DFT results

a dielectric-dependent hybrid+SOC predicts that the PbGe0.75Zr0.25O3/PbTiO3 heterojunction, strained to PbTiO3 (001) has a valence band discontinuity ΔEv (positive if higher in PbGe0.75Zr0.25O3) of -0.355 eV, a calculated energy gap of PbGe0.75Zr0.25O3 of 3.226 eV and a calculated energy gap of PbTiO3 of 2.467 eV. HSE06 hybrid DFT gives K 2p3/2 in K2TiO3 (potassium metatitanate) in #63 a core-level binding energy referenced to the VBM of 289.99 eV. r2SCAN meta-GGA predicts that half-Heusler TaIrSn has a cell volume per atom of 19.8 Å³/atom. r2SCAN meta-GGA gives CrZn3 in #139 (nonmagnetic calculation) a DOS within ~0.4 eV of EF of 0.856 states/eV per atom and an E − E(FM start) of 929.3 meV per Cr atom.